DFT results

melt-quenched amorphous SbTeS (atomic ratio Sb:Te:S = 33:31:36); r2SCAN+rVV10 (remark: a learned potential made the glass); S_vib(300 K): 5.18 k_B per atom; ZPE: 25.3 meV atom⁻¹
Ti4ZnInO2 (P-6m2); PBEsol+DMFT; electronic specific heat coefficient: 21.240 mJ/(mol K²)
amorphous Si94Mg6 oxide; r2SCAN+rVV10 (remark: a learned potential made the glass); S_vib(300 K): 1.71 k_B per atom; ZPE: 104 meV atom⁻¹
trigonal Sr2RhGa6 (P-3m1, No. 164); r2SCAN meta-GGA; distance to the convex hull: 111 meV atom⁻¹; crystal binding energy relative to isolated atoms: 3.38 eV atom⁻¹; N(E_F): 0.40 per eV per atom; γ_bare: 8.55 mJ/(mol K²); mass per unit volume: 6.33 g/cc
tetragonal CaRh2GaGe (I4mm, No. 107); r2SCAN meta-GGA; distance to the convex hull: 0.0 meV atom⁻¹; crystal binding energy relative to isolated atoms: 4.77 eV atom⁻¹; N(E_F): 0.39 per eV per atom; γ_bare: 4.55 mJ/(mol K²); mass per unit volume: 7.17 g/cc
monoclinic Cu2InCl6 (C2/c, No. 15); r2SCAN+U+rVV10; distance to the convex hull: 62 meV atom⁻¹; N(E_F): 0.10 per eV per atom; γ_bare: 2.07 mJ/(mol K²); mass per unit volume: 3.61 g/cc
orthorhombic Ti2GaGe3 (Amm2, No. 38), (001) in-plane biaxial strain of +2.4%; PBEsol+DMFT; electronic specific heat coefficient: 5.370 mJ/(mol K²)
cubic PbGe7 (P-43m, No. 215); r2SCAN, harmonic, at constant volume; harmonic heat capacity at 298 K by r2SCAN: 187.2 J/(mol K)
ThPtAl4Ge2 (R-3m); r2SCAN meta-GGA; distance to the convex hull: 0.0 meV atom⁻¹; crystal binding energy relative to isolated atoms: 4.91 eV atom⁻¹; N(E_F): 0.29 per eV per atom; γ_bare: 5.36 mJ/(mol K²); mass per unit volume: 7.03 g/cc; SOC-corrected formation energy: -0.690 eV atom⁻¹
hexagonal TaB4 (tantalum tetraboride) (P63/mmc, No. 194); PET-OMAD-S (machine-learned potential); minimum optical phonon frequency ω_min at the Γ point (imaginary modes negative): 78.50 cm^-1; mean linear thermal expansivity at 300 K: 5.732 ×10⁻⁶ K⁻¹; Gruneisen gamma at 300 K: 1.327; heat capacity C_p at 300 K: 78.10 J/(mol K); entropy at 298.15 K: 63.25 J/(mol K)
tetragonal Y2TiIrSi2 (P-4m2, No. 115); PBEsol+DMFT; electronic specific heat coefficient: 22.572 mJ/(mol K²)
trigonal HfTi3C2S2 (P3m1, No. 156); r2SCAN meta-GGA; distance to the convex hull: 15 meV atom⁻¹; crystal binding energy relative to isolated atoms: 6.62 eV atom⁻¹; N(E_F): 0.20 per eV per atom; γ_bare: 3.84 mJ/(mol K²); mass per unit volume: 6.51 g/cc; SOC-corrected formation energy: -1.427 eV atom⁻¹
(001)-oriented monoclinic IrCo2 surface (C2/m, No. 12), t_film = 5.8 Å; PBEsol+DMFT; electronic specific heat coefficient: 44.10 mJ/(mol K²)
B2 LaIn; r2SCAN meta-GGA; constant-volume heat capacity at 50 K: 31.0 J/(mol K); constant-volume heat capacity at 100 K: 43.4 J/(mol K); constant-volume heat capacity at 200 K: 48.2 J/(mol K); constant-volume heat capacity at 298 K: 49.0 J/(mol K); constant-volume heat capacity at 600 K: 49.6 J/(mol K); constant-volume heat capacity at 1000 K: 49.8 J/(mol K)
tetragonal Ca2Rh4PdAs3 (P-4m2, No. 115); r2SCAN meta-GGA; distance to the convex hull: 90 meV atom⁻¹; crystal binding energy relative to isolated atoms: 4.62 eV atom⁻¹; N(E_F): 0.68 per eV per atom; γ_bare: 16.1 mJ/(mol K²); mass per unit volume: 7.68 g/cc
orthorhombic Mg6GaSn2 (Immm, No. 71); r2SCAN meta-GGA; distance to the convex hull: 22 meV atom⁻¹; crystal binding energy relative to isolated atoms: 2.38 eV atom⁻¹; N(E_F): 0.29 per eV per atom; γ_bare: 6.12 mJ/(mol K²); mass per unit volume: 3.39 g/cc; SOC-corrected formation energy: -0.205 eV atom⁻¹
orthorhombic ScIn2 (Cmmm, No. 65); r2SCAN meta-GGA; distance to the convex hull: 0.0 meV atom⁻¹; crystal binding energy relative to isolated atoms: 3.41 eV atom⁻¹; N(E_F): 0.45 per eV per atom; γ_bare: 3.18 mJ/(mol K²); mass per unit volume: 6.73 g/cc
trigonal RbMoSeO6 (P312, No. 149); PBEsol+DMFT; electronic specific heat coefficient: 5.040 mJ/(mol K²)
monoclinic TiAuP (Pm, No. 6); PET-MAD, harmonic, on a structure that the potential relaxed and DFT didn't; ω_upper/ω_lower of the lowest phonon gap (MLIP, 1 if none): 1.02; ZPE (MLIP): 37.9 meV atom⁻¹; vibrational entropy at 298 K from a machine-learning potential: 97.2 J/(mol K)
orthorhombic HIO3 (iodic acid) (P212121, No. 19); r2SCAN+rVV10; constant-volume heat capacity at 50 K: 17.5 J/(mol K); constant-volume heat capacity at 100 K: 39.0 J/(mol K); constant-volume heat capacity at 200 K: 66.5 J/(mol K); constant-volume heat capacity at 298 K: 82.5 J/(mol K); constant-volume heat capacity at 600 K: 104.0 J/(mol K); constant-volume heat capacity at 1000 K: 113.0 J/(mol K)
tetragonal Sr2Cu3ZnGe4 (P-4m2, No. 115); r2SCAN meta-GGA; distance to the convex hull: 30 meV atom⁻¹; crystal binding energy relative to isolated atoms: 3.61 eV atom⁻¹; N(E_F): 0.34 per eV per atom; γ_bare: 8.1 mJ/(mol K²); mass per unit volume: 6.40 g/cc
WSi15C16 (Cm), element: W; a learned potential, harmonic, on a structure that the potential relaxed and DFT didn't; ω_upper/ω_lower of the lowest phonon gap (MLIP, 1 if none): 1.14; ZPE (MLIP): 108.5 meV atom⁻¹; vibrational entropy at 298 K from a machine-learning potential: 294 J/(mol K); MLIP-predicted mean tungsten phonon frequency: 145 cm^-1; 1D u_rms (W, 298 K, ML potential): 0.057 Å
monoclinic Ba5Ag2N2 (C2/m, No. 12); r2SCAN+rVV10; distance to the convex hull: 84 meV atom⁻¹; crystal binding energy relative to isolated atoms: 3.43 eV atom⁻¹; N(E_F): 0.24 per eV per atom; γ_bare: 5.13 mJ/(mol K²); mass per unit volume: 4.94 g/cc
melt-quenched amorphous AgGeTeSe (atomic ratio Ag:Ge:Te:Se = 17:47:31:5); r2SCAN+rVV10 (remark: a learned potential made the glass); S_vib(300 K): 5.30 k_B per atom; ZPE: 22.3 meV atom⁻¹